Simulation summary

Task: estimate the rigid-ion Morse (force field) result for SiO2 (Ama2) (remark: doubtful).
Answer: cell volume 408.2 Å³, number of formula units Z 8 and volume per atom 17.01 Å³